Calculated properties

When hexagonal GeSb4Te7 [P-3m1] is calculated with HSE06 hybrid DFT, the calculated electronic band gap is 0.6 eV. In experiments on GeSb4Te7 (amorphous), the optical gap is 0.5 eV (film, optical transmission).

We ran HSE06 hybrid DFT on KNaPu2Br8 [P2/m] and found that its calculated electronic band gap is 3.4 eV.

When RuOsSb4 [P2/m] is calculated with HSE06 hybrid DFT, the calculated electronic band gap is 0.6 eV.

When Ag3PTe4 [Pmn21] (start: HSE06) is calculated with G₀W₀@HSE06 with spin-orbit coupling, the calculated electronic band gap is 0.7 eV.